Computed values

Within r2SCAN meta-GGA, La2MnIr4Si3 (space group P-4m2) is found to have a La 5d partial density of states at the Fermi level per eV per La atom of 0.70, a La 4f partial density of states at the Fermi level per eV per La atom of 0.081, a Mn 3d partial density of states at the Fermi level per eV per Mn atom of 0.41, an Ir 5d partial density of states at the Fermi level per eV per Ir atom of 0.36 and a Si 3p partial density of states at the Fermi level per eV per Si atom of 0.41.
Ti5RhPt2 (space group P-4m2) was studied in r2SCAN meta-GGA, where its Ti 3d partial density of states at the Fermi level per eV per Ti atom equals 0.81, its Rh 4d partial density of states at the Fermi level per eV per Rh atom equals 0.31 and its Pt 5d partial density of states at the Fermi level per eV per Pt atom equals 0.17.